lithium strontium phosphate (P6_1, #169) by r2SCAN (remark: signs depend on the cell's orientation) => SHG coefficient d33 -0.94 pm/V, SHG coefficient d31 0.24 pm/V
sodium peroxide (P-62m, #189) by r2SCAN (remark: signs depend on the cell's orientation) => SHG coefficient d11 -0.32 pm/V
Mg2InTaN4 (I-42m, #121) by r2SCAN (remark: signs depend on the cell's orientation) => SHG coefficient d14 -8.57 pm/V
GaSe2 (P1, #1) by r2SCAN (remark: signs depend on the cell's orientation) => SHG coefficient d11 -110 pm/V, SHG coefficient d22 -104 pm/V, SHG coefficient d12 -84.7 pm/V, SHG coefficient d23 -75.0 pm/V, SHG coefficient d32 73.7 pm/V, SHG coefficient d14 60.8 pm/V
MgZnS2 (I-42d) by r2SCAN (remark: signs depend on the cell's orientation) => SHG coefficient d14 4.55 pm/V
Na5Nd4Si4O16F (I-4, #82) by r2SCAN (remark: signs depend on the cell's orientation) => SHG coefficient d31 -0.29 pm/V, SHG coefficient d14 0.01 pm/V
ordered ZrSe1.5S1.5 (Pm, #6) by r2SCAN (remark: signs depend on the cell's orientation) => SHG coefficient d11 -51.6 pm/V, SHG coefficient d31 6.32 pm/V, SHG coefficient d33 6.13 pm/V, SHG coefficient d13 4.80 pm/V, SHG coefficient d12 0.24 pm/V, SHG coefficient d32 -0.20 pm/V